Ba2SrMn2O8 [R-3m]; PET-OMat-S (machine-learned potential); bulk modulus 69 GPa
SrY4In5 [P4/mmm]; r2SCAN; bulk modulus 52 GPa
BaSi(AsO4)2 [C2/m]; r2SCAN; bulk modulus 76 GPa
In(SeO3)(OH) [P-1]; r2SCAN+rVV10; bulk modulus 45 GPa
Y3Rh2Si3 [Cmcm]; r2SCAN; bulk modulus 115 GPa
Ca4LaO(BO3)3 [Cm]; rev-vdW-DF2; bulk modulus 99 GPa
C22H44N2O4 [P-1]; r2SCAN+rVV10; bulk modulus 15 GPa
CaInGe [C2/m]; r2SCAN; bulk modulus 49 GPa
La2SiO4(CN2) [P2_1/c]; r2SCAN; bulk modulus 95 GPa
LaPt2Zn2 [I4/mmm]; r2SCAN; bulk modulus 117 GPa
TmNiGa4 [Cmcm]; r2SCAN; bulk modulus 102 GPa
La4CuSi3 [Pmm2]; r2SCAN; bulk modulus 60 GPa
MnCo2Ga3 [P4/mmm]; r2SCAN; bulk modulus 129 GPa
YSc2S4 [Cmcm]; r2SCAN; bulk modulus 89 GPa
Sc2Zr3Ge4 [Pnma]; r2SCAN; bulk modulus 108 GPa
Ti3Au2Ga [P4/mmm]; r2SCAN; bulk modulus 140 GPa